## C3 Ge1 Si3 Sn1 in Pm
DFT-r2SCAN results
unit cell volume (8 atoms): 111.7 Å³

## Ag1 F3 in Im3̄
DFT-r2SCAN results
unit cell volume: 506.2 Å³
number of formula units Z: 8
volume per atom: 15.82 Å³